Computed values

Calculations on Cs3At2IBr3Cl3 (Cm) with r²SCAN yield a lowest Γ-point phonon frequency excluding acoustic modes (imaginary reported as negative) of 30.12 cm⁻¹, a one-third of the trace of the high-frequency dielectric tensor of 3.376 and an orientationally averaged refractive index in the long-wavelength limit of 1.837.

Calculations on a hydrogen interstitial in cubic Dy2O3 with r2SCAN with HSE06 band edges (remark: 4f levels left out) yield a (1+/1−) level relative to the valence band maximum of 3.32 eV and a (1+/1−) level's depth below the conduction band minimum of 2.16 eV.